BeSe [P42/mnm]; HSEsol; calculated band gap: 3.58 eV; vs experimental value: BeSe (F-43m): band gap = 4.2 eV
orthorhombic Bi2LaSr3 [Immm]; vdW-DF; calculated band gap: 0.00 eV